hexagonal HfZrMoN₃ (P6₃mc) by DFT (PBEsol) (remark: doubtful) → electrical resistivity at 300 K 135 μΩ cm
CrB-type VB (Cmcm) by DFT (r2SCAN) → electrical resistivity at 300 K 10 μΩ cm; vs observed: resistivity 35 μΩ cm (293 K)
Sc4Mg9N3 (R-3m) by DFT (r2SCAN) → electrical resistivity at 300 K 14 μΩ cm
hexagonal HfCu₂Al (P6₃/mmc), with the lattice vectors of TiCu₂Al by DFT (r2SCAN) → electrical resistivity at 300 K 18 μΩ cm
DyRu4B4 (I41/acd) by DFT (PBEsol) → electrical resistivity at 300 K 150 μΩ cm
monoclinic Ba₃Ga₄Si₂ (C2/m) by DFT (r2SCAN) → electrical resistivity at 300 K 130 μΩ cm
IrO2 (P42/mnm), -1.2% biaxial strain in the (110) plane by DFT (r2SCAN) → electrical resistivity at 300 K 8 μΩ cm; vs observed: unstrained IrO2 (rutile, P42/mnm): resistivity 49 μΩ cm (300 K)
rhombohedral Al₂B (R3̄m) by DFT (r2SCAN) → electrical resistivity at 300 K 5 μΩ cm
orthorhombic ScGe₂ (Cmcm) by DFT (r2SCAN) → electrical resistivity at 300 K 19 μΩ cm
tetragonal YZnIn₅ (P4/mmm) by DFT (r2SCAN) → electrical resistivity at 300 K 22 μΩ cm
RuRh7 (Fm-3m) by DFT (r2SCAN) → electrical resistivity at 300 K 7 μΩ cm
PdSn4 (Ccce) by DFT (PBEsol) → electrical resistivity at 300 K 23 μΩ cm
hexagonal V₄SiC₂S (P6̄m2) by DFT (r2SCAN) → electrical resistivity at 300 K 36 μΩ cm
tetragonal Ta₈W (I4/mmm) by PBEsol with spin–orbit coupling → electrical resistivity at 300 K 16 μΩ cm
orthorhombic Ba₂BiSb₂ (Immm) by PBEsol with spin–orbit coupling → electrical resistivity at 300 K 100 μΩ cm
hexagonal W₂Ru₃Al₃ (P6̄m2), with the lattice vectors of W₂Ru₃Ir₃ by DFT (PBEsol) → electrical resistivity at 300 K 36 μΩ cm
orthorhombic SrRhGa₄ (Pmma) by DFT (r2SCAN) → electrical resistivity at 300 K 33 μΩ cm
tetragonal NdRhSi₃ (I4mm) by DFT (r2SCAN) → electrical resistivity at 300 K 30 μΩ cm
tetragonal Tb₂Au₂In (P4/mbm) by DFT (r2SCAN) → electrical resistivity at 300 K 52 μΩ cm
orthorhombic La₂GaSn (Amm2), with the lattice vectors of Sr₂GaSn by DFT (r2SCAN) → electrical resistivity at 300 K 119 μΩ cm
hexagonal SnTa₃S₆ (P6₃/mcm) by PBEsol with spin–orbit coupling → electrical resistivity at 300 K 55 μΩ cm
tetragonal Ti₂ZnSb₃ (P4̄m2) by DFT (PBEsol) → electrical resistivity at 300 K 38 μΩ cm
cubic ErP (Fm3̄m) by DFT (r2SCAN) → electrical resistivity at 300 K 29 μΩ cm; vs observed: ErP (Fm-3m): resistivity 150 μΩ cm (298 K, epitaxial film)
cubic PtGa (P2₁3) by DFT (r2SCAN) → electrical resistivity at 300 K 28 μΩ cm